DFT results

Within r2SCAN meta-GGA, Li3V5O8 [R-3m] is found to have a magnetic moment per formula unit of 1.57 μB. Within r2SCAN meta-GGA, Al$_{5}$TiO$_{9}$ [P$\bar{1}$] is found to have a total spin moment of 0.00 μB per formula unit. Within DFT (PBEsol), CoPtPdNi [Pmmm] (remark: another spin order may be lower) is found to have a magnetic moment per formula unit of 3.53 μB. CsMnTiOF5 [Imma] was studied in r²SCAN+U, where its total spin moment per formula unit equals 0.00 μB. Within DFT (PBEsol), TiNb$_{2}$Mn$_{3}$ [P4/mmm] is found to have a total spin moment of 0.26 μB per formula unit. Ni$_{5}$RhPt$_{6}$ [Immm] was studied in r2SCAN meta-GGA, where its total spin moment per formula unit equals 7.64 μB. ZrRuO4 [P21212] was studied in r2SCAN meta-GGA, where its net magnetic moment per formula unit equals 0.00 μB. CdTl$_{2}$GePo$_{4}$ [I$\bar{4}$2m] was studied in r²SCAN+rVV10, where its magnetic moment equals 0.00 μB per formula unit. Lu$_{2}$Si$_{2}$O$_{7}$ [P4$_{1}$2$_{1}$2] was studied in r2SCAN meta-GGA, where its total magnetic moment equals 0.00 μB per formula unit. Ca$_{5}$Cu$_{2}$N$_{4}$ [P4/ncc] was studied in r2SCAN meta-GGA, where its total spin moment equals 0.00 μB/formula unit. Within HSE06 hybrid DFT, CuAu-ordered InAlAs2 [P-4m2] is found to have a magnetic moment per formula unit of 0.00 μB. Within r2SCAN meta-GGA, CsAg$_{2}$TaTe$_{4}$ [Pna2$_{1}$] is found to have a net moment per formula unit of 0.00 μB.